Computed values

* ZnPt2In (Pmm2): MACE-MPA-0 (machine-learned potential) lowest optical phonon at the zone centre (negative if imaginary) 33.98 cm⁻¹
* trigonal SrAlZn2Si2 (P-3m1): PET-OMat-S (machine-learned potential) lowest optical phonon at the zone centre (negative if imaginary) 60.60 cm⁻¹
* tetragonal HfRuCoP2 (I-4m2): DFT (PBEsol) lowest optical phonon at the zone centre (negative if imaginary) 95.03 cm⁻¹, resistivity from phonons at 300 K (in the basal plane) 46.18 μΩ cm, resistivity from phonons at 300 K (along c) 19.54 μΩ cm, electron-phonon coupling constant λ 0.572, electrons' mean free path at 300 K 4.162 nm
* tetragonal YGe2 (I4/mmm): DFT (PBEsol) lowest optical phonon at the zone centre (negative if imaginary) 103.3 cm⁻¹
* monoclinic TiRhCu (C2/c), +3% biaxial strain in the (010) plane: r2SCAN meta-GGA lowest optical phonon at the zone centre (negative if imaginary) 42.62 cm⁻¹
* rhombohedral Sc6YInO12 (R-3), on the lattice of Sc6YGaO12: MACE-MPA-0 (machine-learned potential) lowest optical phonon at the zone centre (negative if imaginary) 105.5 cm⁻¹
* trigonal In4NPAs2 (P3m1), +3% biaxial strain in the (10-10) plane, other dimensions held: SevenNet-0 (machine-learned potential) lowest optical phonon at the zone centre (negative if imaginary) 29.43 cm⁻¹
* rhombohedral Ba2BiSbO6 (R-3): MACE-MPA-0 (machine-learned potential) lowest optical phonon at the zone centre (negative if imaginary) 43.87 cm⁻¹